Simulation summary

crystal & space group & theory & result \\
\hline
NaAgTlAlS$_4$ & I$\bar{4}$ & DFT-PBEsol & unit cell volume (Z = 2) 382.3 Å³ \\
Ca3Pd2Au & P4/mmm & DFT-PBEsol & unit cell volume (6 atoms) 128.9 Å³ \\
LiSmS$_2$ & R$\bar{3}$m & SevenNet-0 (machine-learned potential) & unit cell volume (hexagonal axes) 258.7 Å³; number of formula units Z 3 \\
MgCdS2 & I-42d & DFT-r2SCAN & unit cell volume 383.2 Å³; number of formula units Z 4 \\